Computed values

According to r²SCAN, Ti3Sc5N8 [R-3m] (remark: without LO-TO splitting) has a top optical phonon of 686 cm⁻¹.

At the r²SCAN+U level, brannerite-type V2MnO6 [C2/m] (remark: without LO-TO splitting) shows a top optical phonon of 874 cm⁻¹.

At the r²SCAN+rVV10 level, HPbSeCl [C2/m] ((001) biaxial strain, ε∥ = +3%, ε⊥ = 0) (remark: without LO-TO splitting) shows a top optical phonon of 2382 cm⁻¹.

According to PBEsol, ordered In0.5Ga0.5S [P21/m] (remark: without LO-TO splitting) has a top optical phonon of 414 cm⁻¹.